DFT results

LaAu2Ge (space group P63/mmc)
functional: r2SCAN meta-GGA
convex hull distance ΔE_hull: 126 meV atom⁻¹
cohesive energy per atom: 4.32 eV/atom
D(E_F): 0.53 per eV per atom
Sommerfeld parameter γ from the bare DOS at E_F: 5.00 mJ/(mol K²)
volumetric mass density: 11.11 g cm⁻³
E_form (SOC): -0.662 eV/atom

ScZrCu₄Al₂ (space group P4/mmm)
functional: r2SCAN meta-GGA
convex hull distance ΔE_hull: 0.0 meV atom⁻¹
cohesive energy per atom: 4.49 eV/atom
D(E_F): 0.23 per eV per atom
Sommerfeld parameter γ from the bare DOS at E_F: 4.24 mJ/(mol K²)
volumetric mass density: 6.26 g cm⁻³

Pd₆Si₅ (space group P2₁/m)
functional: r2SCAN meta-GGA
convex hull distance ΔE_hull: 26 meV atom⁻¹
cohesive energy per atom: 4.89 eV/atom
D(E_F): 0.19 per eV per atom
Sommerfeld parameter γ from the bare DOS at E_F: 5.1 mJ/(mol K²)
volumetric mass density: 7.86 g cm⁻³

Ac₂Al₂Ge (space group Cmcm)
functional: r2SCAN meta-GGA
convex hull distance ΔE_hull: 17 meV atom⁻¹
cohesive energy per atom: 4.25 eV/atom
D(E_F): 0.45 per eV per atom
Sommerfeld parameter γ from the bare DOS at E_F: 5.25 mJ/(mol K²)
volumetric mass density: 6.78 g cm⁻³
E_form (SOC): -0.633 eV/atom

La2Mg4RuCu (space group Amm2)
functional: r2SCAN meta-GGA
convex hull distance ΔE_hull: 4 meV atom⁻¹
cohesive energy per atom: 3.30 eV/atom
D(E_F): 0.72 per eV per atom
Sommerfeld parameter γ from the bare DOS at E_F: 13.60 mJ/(mol K²)
volumetric mass density: 4.80 g cm⁻³

CaNi₂SiAs (space group I4mm)
functional: r2SCAN meta-GGA
convex hull distance ΔE_hull: 118 meV atom⁻¹
cohesive energy per atom: 4.50 eV/atom
D(E_F): 0.61 per eV per atom
Sommerfeld parameter γ from the bare DOS at E_F: 7.20 mJ/(mol K²)
volumetric mass density: 5.55 g cm⁻³

FeNi5Cu2 (space group I4/mmm)
functional: r2SCAN meta-GGA
convex hull distance ΔE_hull: 32 meV atom⁻¹
cohesive energy per atom: 4.50 eV/atom
D(E_F): 0.53 per eV per atom
Sommerfeld parameter γ from the bare DOS at E_F: 10.00 mJ/(mol K²)
volumetric mass density: 9.08 g cm⁻³

VPd3 (space group Pmmn)
functional: r2SCAN meta-GGA
convex hull distance ΔE_hull: 0.0 meV atom⁻¹
cohesive energy per atom: 4.52 eV/atom
D(E_F): 0.68 per eV per atom
Sommerfeld parameter γ from the bare DOS at E_F: 6.44 mJ/(mol K²)
volumetric mass density: 10.59 g cm⁻³

pyrite-type MnTe2 (space group Pa-3)
functional: r2SCAN+rVV10
convex hull distance ΔE_hull: 0.0 meV atom⁻¹
cohesive energy per atom: 3.23 eV/atom
D(E_F): 0.05 per eV per atom
Sommerfeld parameter γ from the bare DOS at E_F: 0.36 mJ/(mol K²)
volumetric mass density: 6.28 g cm⁻³
E_form (SOC): -0.399 eV/atom
experiment: density = 6.15 g/cm³ (from lattice constant), formation enthalpy = -30 kcal/mol (298 K)

Sr₂Cu₁₅Zn₂ (space group R3̄m)
functional: r2SCAN meta-GGA
convex hull distance ΔE_hull: 28 meV atom⁻¹
cohesive energy per atom: 3.46 eV/atom
D(E_F): 0.33 per eV per atom
Sommerfeld parameter γ from the bare DOS at E_F: 15.0 mJ/(mol K²)
volumetric mass density: 7.68 g cm⁻³

Mn₂Sn (space group Pnma)
functional: r2SCAN meta-GGA
convex hull distance ΔE_hull: 47 meV atom⁻¹
cohesive energy per atom: 3.25 eV/atom
D(E_F): 0.68 per eV per atom
Sommerfeld parameter γ from the bare DOS at E_F: 4.80 mJ/(mol K²)
volumetric mass density: 7.34 g cm⁻³
E_form (SOC): -0.012 eV/atom

CaLaPd₂ (space group P4/mmm)
functional: r2SCAN meta-GGA
convex hull distance ΔE_hull: 47 meV atom⁻¹
cohesive energy per atom: 4.29 eV/atom
D(E_F): 0.43 per eV per atom
Sommerfeld parameter γ from the bare DOS at E_F: 4.08 mJ/(mol K²)
volumetric mass density: 6.99 g cm⁻³